Ti<sub>2</sub>Se<sub>9</sub> in P-1 was studied in r²SCAN+rVV10, where its electron mass (along [111]) equals 0.54 m_e, its electron mass (at 8° from [01−1]) equals 4.0 m_e and its electron mass (at 19° from [1−1−1]) equals 8.7 m_e.

Within MACE-MPA-0 (machine-learned potential), YScSeS in Pm is found to have a formation energy of -1.79 eV per atom.